DFT-r2SCAN run on delta-Al3Ni2, under +1.5% shear between [0001] and [11-20] finished: mean distance to the nearest neighbour = 2.416 Å, shortest distance from Ni to its first shell of neighbours = 2.413 Å, longest distance from Ni to its first shell of neighbours = 2.725 Å
DFT-PBEsol run on BaLuTe2F (space group P4/mmm, no. 123) finished: lowest optical phonon at the zone centre (negative if imaginary) = 38.34 cm⁻¹
DFT-r2SCAN run on NbVW4 (space group P4/mmm, no. 123) finished: quadrupole coupling size (V) = 0.401 MHz, highest NQR line (V) = 0.086 MHz
DFT-r2SCAN run on NiPt6Sb (space group Fmmm, no. 69) finished: field gradient Vzz (Ni) = 4.09 ×10²¹ V/m², quadrupole coupling size (Ni) = 16.0 MHz, highest NQR line (Ni) = 8.80 MHz, field gradient Vzz (Sb) = 6.78 ×10²¹ V/m², field gradient's asymmetry (Sb) = 0.35
DFT-r2SCAN run on Mn3Co4Ge (space group I4/mmm), -0.8% biaxial strain in the (100) plane finished: lowest optical phonon at the zone centre (negative if imaginary) = 178.6 cm⁻¹
r²SCAN + spin-orbit coupling run on Ag4CdSi2S7 (space group Cc), holes finished: Seebeck coefficient at 900 K (doping 1e+18 per cm³) = 679 μV/K, Seebeck coefficient at 900 K (doping 1e+19 per cm³) = 480 μV/K, Seebeck coefficient at 900 K (doping 1e+20 per cm³) = 282 μV/K, Seebeck coefficient at 900 K (doping 1e+21 per cm³) = 93 μV/K
DFT-HSE06 run on La2Si2O7 (space group C2/m, no. 12), at 10 GPa finished: onset of strong absorption (10 per μm) = 7.359 eV, reflectance at 589 nm = 7.863 %, refractive index at 589 nm = 1.779, extinction coefficient at 589 nm = 0.000, refractive index at 193 nm = 2.058, extinction coefficient at 193 nm = 0.001; vs expt.: La2Si2O7 (phase not stated) at ambient pressure: refractive index = 1.762 (at 589 nm, greatest principal value)
DFT-r2SCAN run on V3Mn2Co (space group P4/mmm) finished: site moments (Mn) = -2.38 μB, site moments (Co) = 1.22 μB
DFT-r2SCAN run on YGa2Sb (space group P4/mmm) finished: mean Bader basin volume (Y) = 16.0 Å³, mean Bader basin volume (Ga) = 21.3 Å³, mean Bader basin volume (Sb) = 29.3 Å³
DFT-r2SCAN run on Ca3Zn9Al2 (space group Immm, no. 71) finished: electrons per atom (filled shells, Zn 3d) = 10, band centre from the Fermi level (filled shells, Zn 3d) = -7.57 eV, electrons per atom (filled shells, Al 3p) = 3.4, band centre from the Fermi level (filled shells, Al 3p) = -3.08 eV
DFT-r2SCAN run on Y5Mg8Cu5 (space group Pmma, no. 51) finished: bulk modulus = 58 GPa
r²SCAN + spin-orbit coupling run on C20H14N2O2 (space group P2_1/c, no. 14) finished: valence spin splitting = 0.00 meV, valence spin splitting coefficient α = 0.00 eV Å, conduction spin splitting = 0.00 meV, conduction spin splitting coefficient α = 0.00 eV Å
WC run on Mg2Cd3Se2S3 (space group Cm) finished: mean electron effective mass = 0.15 m_e
r²SCAN+rVV10 run on C16H8S3 (space group Pmn21) finished: energy above hull = 166 meV/atom, cohesive energy = 5.53 eV/atom, density = 1.66 g/cm³
DFT-r2SCAN run on In4GaAsSb4 (space group Imm2), at 3 GPa finished: longest distance from In to its first shell of neighbours = 2.770 Å, change in volume = -5.424 %
HSEsol+SOC run on Ba4CuAu (space group P2/m, no. 10) finished: calculated band gap = 0.00 eV